With LDA, we obtain for ZnNaRb₂F₆ (No. 225) a unit cell volume (40 atoms) of 555.0 Å³.
Calculations on SnMg₂S₃O (No. 8) with r2SCAN+D3(BJ) yield a unit cell volume of 294.0 Å³, a number of atoms in the cell of 14 and a volume per atom of 21.00 Å³.
Calculations on Al₆MoTi (No. 65) with r2SCAN yield a unit cell volume of 242.2 Å³ and a number of formula units Z of 2.
With r2SCAN, we obtain for pyrite-type CoPS a unit cell volume (12 atoms) of 157.9 Å³.
With r2SCAN+rVV10, we obtain for TaCo₂Te₂ (No. 62) a unit cell volume of 391.0 Å³ and a number of atoms in the cell of 20.
Calculations on Fe₃O₄F (No. 63) with r2SCAN yield a unit cell volume of 377.0 Å³, a number of formula units Z of 4 and a volume per atom of 11.78 Å³.
Calculations on CuTlRbCl₅ (No. 15) with r2SCAN+rVV10 yield a unit cell volume of 902.7 Å³ and a number of formula units Z of 4.
With r2SCAN+U, we obtain for UAg₃I₂Br₆ (No. 12) a unit cell volume of 805.2 Å³ and a number of atoms in the cell of 24.
With HSE06+D3, we obtain for C₃I₃N₃ (No. 167) a unit cell volume (hexagonal axes) of 1273 Å³ and a number of formula units Z of 6.
With revTPSS, we obtain for TiO₂ (No. 62) a unit cell volume (Z = 4) of 204.9 Å³.
Calculations on Ge₂SbGaTe₅ (No. 156) with LDA yield a unit cell volume (9 atoms) of 237.3 Å³.
With r2SCAN+D3(BJ), we obtain for ordered GaTe₀.₂₅Se₀.₇₅ (No. 8) a unit cell volume of 836.9 Å³ and a number of atoms in the cell of 32.
With LDA, we obtain for ordered CsCaSb₀.₂₅P₀.₂₅As₀.₅ (No. 107) a unit cell volume of 849.2 Å³, a number of atoms in the cell of 24 and a volume per atom of 35.38 Å³.
Calculations on MnCl₂ (No. 12) with vdW-DF-cx yield a unit cell volume (Z = 2) of 128.8 Å³ and a volume per atom of 21.46 Å³.
Calculations on TiLaO₂S (No. 123) with PBE yield a unit cell volume (5 atoms) of 76.73 Å³.
Calculations on Ca2PtAu (P4/mmm) with r2SCAN yield a unit cell volume (Z = 1) of 88.84 Å³.